Calculated properties

We ran r2SCAN on NiMoP2 [P63/mmc] and found that its zz component of the Mo electric-field-gradient tensor in its principal axis system is -2.42 ×10²¹ V/m², its asymmetry parameter η of the Mo EFG tensor is 0.00, its Mo NQCC (absolute value) is 1.29 MHz, its maximum molybdenum nuclear quadrupole resonance (NQR) frequency is 0.386 MHz, its zz component of the Ni electric-field-gradient tensor in its principal axis system is -2.01 ×10²¹ V/m² and its asymmetry parameter η of the Ni EFG tensor is 0.00. When C2H6MnO6P2 [P-1] (T = 300 K) is calculated with r²SCAN+rVV10, the cubic anharmonic force as a percentage of the harmonic force at classical thermal displacements is 15, the 4ph percentage of the scattering rate of heat-carrying modes is 26 and the percentage of κ_lat carried by phonon coherences is 26. We ran r2SCAN on Pd5Ni7Ti2Sc2 [I-42m] (-3% (001) biaxial strain) and found that its strain perpendicular to the (001) plane is 3.369 %. We ran r²SCAN+rVV10 on Cmcm YGe3(001) on Fm-3m Cu(110), fit 3 and found that its work of separation W_sep is 2.42 J m-2, its shortest distance across the interface is 2.35 Å and its ΔΦ (film relative to the substrate) is -0.351 eV. When Sb on Sn's site in K2Sn(NH2)6 [R-3] (in equilibrium with the phases into which the crystal would decompose) is calculated with r²SCAN with HSE06 band edges, the energy of formation for net charge +1 with the electron chemical potential at the VBM is -0.80 eV and the energy of formation for net charge -1 with the electron chemical potential at the VBM is 5.62 eV. When Co3PtZr2Si4 [P-4m2] is calculated with r2SCAN, the volume is 13.9 Å³/atom. We ran r2SCAN on Pb3BaO4 [P-62c] and found that its hole effective mass mh* in the (001) plane is 1.1 m_0 and its effective hole mass along the crystallographic c axis is 2.0 m_0. We ran r2SCAN on MoGdBa2O6 [I4/m] and found that its total magnetic moment per atom is 0.80 μ_B/atom.